Simulation summary

Formula & Space group & Method & Result \\
\hline
VKSe$_2$O$_8$ & C2/m & r2SCAN & conventional cell volume 359.5 Å³; number of atoms in the cell 24 \\
ReN2 & P-6m2 & r2SCAN & cell volume V (3 atoms) 28.26 Å³ \\
CuSn & P6/mmm & r2SCAN+rVV10 & cell volume 113.2 Å³; number of formula units Z 3 \\
Al$_4$IrRh$_3$ & P4/mmm & CHGNet 0.3.0 (machine-learned potential) & cell volume V (Z = 1) 109.0 Å³ \\
NiRhGe$_4$ & C2/m & r2SCAN & unit cell volume 193.5 Å³; number of atoms in the cell 12 \\
SnAl$_2$Sr$_3$Ge & Imm2 & r2SCAN & conventional cell volume (14 atoms) 422.0 Å³; volume per atom 30.14 Å³ \\
Cs2Zr10Se15 & P321 & r2SCAN & cell volume V 706.3 Å³; number of formula units Z 1 \\
KTP-type RbTiO$_5$P & - & PBE+D3 & volume of the conventional unit cell 901.1 Å³; number of formula units Z 8; volume per atom 14.08 Å³ \\
AlAuPd$_6$ & C2/m & r2SCAN & unit cell volume (Z = 2) 240.6 Å³ \\
MoTi & Pm$\bar{3}$m & LDA & unit-cell volume 30.02 Å³; number of atoms in the cell 2; volume per atom 15.01 Å³ \\
monoclinic WO$_2$ & - & PBE & cell volume 136.1 Å³; number of formula units Z 4 \\
Zr$_3$HfCa$_4$Te$_{12}$ & P$\bar{1}$ & PBEsol & unit cell volume 595.0 Å³; number of formula units Z 1 \\
CrTeSe4 & P2/m & r2SCAN+rVV10 & volume of the conventional unit cell (Z = 1) 143.5 Å³ \\
W$_2$YSi$_2$C & P4/mmm & SCAN+rVV10 & cell volume (Z = 1) 92.17 Å³ \\
V3Fe2 & P4/mmm & r2SCAN & cell volume 127.4 Å³; number of atoms in the cell 10 \\
Al$_{15}$Pt$_6$Sc$_2$ & Cmcm & r2SCAN & unit cell volume (92 atoms) 1528 Å³ \\
CrB-type PdZr & - & r2SCAN & cell volume V 152.2 Å³; number of atoms in the cell 8 \\
MoPt4 & I4/m & vdW-DF2 & unit cell volume (10 atoms) 170.1 Å³ \\
C$_{17}$H$_{19}$ClN$_2$O$_3$ & C2 & r2SCAN+rVV10 & volume of the unit cell 743.4 Å³; number of atoms in the cell 84 \\
Sb$_2$SeTe$_2$ & R3m & PBE+D3(BJ) & cell volume (hexagonal axes, Z = 3) 440.5 Å³ \\
Rh$_2$B$_3$ & P6$_3$/mmc & r2SCAN & cell volume 97.48 Å³; number of formula units Z 2 \\
PbAl$_2$BaO$_6$ & R32 & PET-OMAD-S (machine-learned potential) & volume of the unit cell (hexagonal axes) 337.1 Å³; number of atoms in the cell 30 \\
Ru$_3$Nb$_2$Y & P4/mmm & PET-OMAD-S (machine-learned potential) & unit-cell volume (6 atoms) 100.6 Å³ \\
V$_2$NiF$_{12}$ & R$\bar{3}$ & optB86b-vdW & unit cell volume (hexagonal axes, 45 atoms) 553.5 Å³ \\
TaVC$_2$ & R$\bar{3}$m & PET-MAD-S 1.6 (machine-learned potential) & volume of the unit cell (hexagonal axes) 120.5 Å³; number of atoms in the cell 12 \\
CaZrO3 & R3c & r2SCAN & conventional cell volume (hexagonal axes) 397.5 Å³; number of atoms in the cell 30 \\
PdNb$_2$ & P4/nmm & MS-PBEl & conventional cell volume 101.1 Å³; number of formula units Z 2; volume per atom 16.85 Å³ \\
In$_{12}$Ir$_7$Sr$_2$ & P$\bar{6}$ & r2SCAN & cell volume V (Z = 1) 443.1 Å³ \\
Ni$_5$Hf & Cmmm & SevenNet-0 (machine-learned potential) & cell volume V (Z = 2) 145.2 Å³ \\
UO$_2$F$_2$ & R$\bar{3}$m & r2SCAN & volume of the unit cell (hexagonal axes, Z = 3) 249.4 Å³; volume per atom 16.63 Å³ \\
Nd3Te4 & I-43d & r2SCAN & unit cell volume 875.0 Å³; number of formula units Z 4 \\
Cu$_4$RuNb & F$\bar{4}$3m & r2SCAN & cell volume 302.7 Å³; number of atoms in the cell 24 \\